First-principles data

Formula  Space group  Method  Remark  Result
Sn2Ga2Mg5  Cmce  DFT (r2SCAN)  -  energy above hull 114 meV/atom; cohesive energy 2.42 eV/atom; states at Fermi level 0.37 per eV per atom; unenhanced Sommerfeld coefficient 7.83 mJ/(mol K²); density 4.19 g/cm³; formation energy with spin-orbit coupling -0.110 eV/atom
Pu2TlF8  C2/m  r2SCAN+U  -  energy above hull 7 meV/atom; states at Fermi level 0.74 per eV per atom; unenhanced Sommerfeld coefficient 19.2 mJ/(mol K²); density 8.10 g/cm³; states at Fermi level with spin-orbit coupling 0.75 per eV per atom
TaTiBa2O6  P4/mmm  DFT (PBEsol)  -  lowest optical phonon at the zone centre (negative if imaginary) 98.62 cm⁻¹; mean linear thermal expansion coefficient at 300 K 7.668 10⁻⁶/K; mean Grüneisen parameter at 300 K 1.618; heat capacity at constant pressure at 300 K 207.2 J/(mol K); entropy at 298.15 K 222.5 J/(mol K)
Rh2Si  Pnma  DFT (r2SCAN)  -  vibrational entropy (50 K) 5.7 J/(mol K); vibrational entropy (100 K) 23.7 J/(mol K); vibrational entropy (200 K) 58.5 J/(mol K); vibrational entropy (298 K) 84.3 J/(mol K); vibrational entropy (600 K) 134.1 J/(mol K); vibrational entropy (1000 K) 171.6 J/(mol K)
AlSnCo2Ir2Hf2  P-4m2  PBEsol+DMFT  -  electronic heat capacity coefficient γ 50.104 mJ/(mol K²)
Pt4Nd3  R-3  DFT (r2SCAN)  4f levels left out  energy above hull 11 meV/atom; states at Fermi level 0.43 per eV per atom; unenhanced Sommerfeld coefficient 7.07 mJ/(mol K²); density 12.9 g/cm³; formation energy with spin-orbit coupling -1.166 eV/atom
PdSc6Se2  Pnma  DFT (r2SCAN)  -  energy above hull 0.0 meV/atom; cohesive energy 4.75 eV/atom; states at Fermi level 0.83 per eV per atom; unenhanced Sommerfeld coefficient 17.64 mJ/(mol K²); density 4.72 g/cm³
Mo2Sn3Si  Fmm2  PBEsol+DMFT  -  electronic heat capacity coefficient γ 7.068 mJ/(mol K²)